Simulation summary

Ni2CoGaO6 (R3, rhombohedral), (0001) biaxial strain, ε = +1% / MACE-MPA-0 (machine-learned potential) / energy relative to the unstrained cell 1.811 meV/atom / mean in-plane stress, positive in tension 2.990 GPa
LiTiRhPb (F-43m, cubic), uniaxial strain ∥ [001]: +1%, transverse dimensions constant / PBEsol / energy relative to the unstrained cell 0.815 meV/atom / uniaxial stress, positive in tension 1.637 GPa
Bi2O2S (P-3m1), +2% biaxial strain in the (0001) plane / r2SCAN / energy relative to the unstrained cell 6.219 meV/atom / mean in-plane stress, positive in tension 2.745 GPa
rutile MgF2 (P42/mnm), +2% biaxial strain in the (110) plane / PBEsol / energy relative to the unstrained cell 6.422 meV/atom / mean in-plane stress, positive in tension 4.465 GPa
wurtz-kesterite Cu2ZnSiS4, +2% uniaxial strain parallel to [100] / LDA / energy relative to the unstrained cell 3.458 meV/atom / uniaxial stress, positive in tension 3.235 GPa
MgZnO2 (I4_1/amd, tetragonal), under biaxial strain of -2.25% in the (001) plane, other dimensions fixed / PBEsol / energy relative to the unstrained cell 14.27 meV/atom / mean in-plane stress, positive in tension -10.27 GPa
Mg2SeTe (I-42d, tetragonal), (001) biaxial strain, ε = -2.4% / r2SCAN / energy relative to the unstrained cell 4.852 meV/atom / mean in-plane stress, positive in tension -1.118 GPa
Hf8NiPd (P4/mmm, tetragonal), -1% uniaxial strain parallel to [110] / MACE-MPA-0 (machine-learned potential) / energy relative to the unstrained cell 0.493 meV/atom / uniaxial stress, positive in tension -0.772 GPa